Computed values

Q: What does r2SCAN meta-GGA give for Al4 Pr1 Th1 [P6/mmm] (remark: 4f moments left out)?
A: The magnetic moment is 0.00 μB/formula unit.

Q: What does BEEF-vdW give for Cu2 Lu1 O4 [I4₁/a] (remark: other calculations of this phase find no net moment)?
A: The magnetic moment is 0.93 μB/formula unit.

Q: What does r2SCAN+rVV10 give for Cs2KPuI6 [Fm-3m]?
A: The magnetic moment is 0.00 μB/formula unit.

Task: estimate the r2SCAN meta-GGA result for Li1 O8 P2 V1 [P2₁/c].
Answer: magnetic moment 0.00 μB/formula unit

Q: What does r2SCAN+rVV10 give for LiThSnP3 [P-3m1]?
A: The magnetic moment is 0.00 μB/formula unit.

Task: estimate the HSE03 result for Au3 Cr1 [Pm3̄m] (remark: not the ground state).
Answer: magnetic moment 0.00 μB/formula unit

Task: estimate the DFT-LDA result for Ga4 Mn1 [Im3̄m] (remark: not the ground state).
Answer: magnetic moment 0.41 μB/formula unit

Task: estimate the r2SCAN meta-GGA result for Nd3Ni2Ga3 [Cmcm] (remark: 4f moments left out).
Answer: magnetic moment 0.00 μB/formula unit

Task: estimate the mBEEF result for SmCo2B2 [I4/mmm] (remark: other calculations of this phase find no net moment).
Answer: magnetic moment 5.73 μB/formula unit

Q: What does r2SCAN+rVV10 give for Cd1 Pb3 Se4 [R3̄m]?
A: The magnetic moment is 0.00 μB/formula unit.

Task: estimate the r2SCAN meta-GGA result for Mn1 O6 Sc3 [R3̄] (remark: the magnetic order is undecided).
Answer: magnetic moment 4.0 μB/formula unit

Q: What does HISS give for Fe6 In1 Pb5 [Imm2] (remark: another spin order may be lower)?
A: The magnetic moment is 17.22 μB/formula unit.